Computed values

1. AgCuAl2Te4 [I-42m], N on Te's site: hybrid DFT (HSE06) transition level above valence band (0/-1) 0.07 eV, transition level below conduction band (0/-1) 1.42 eV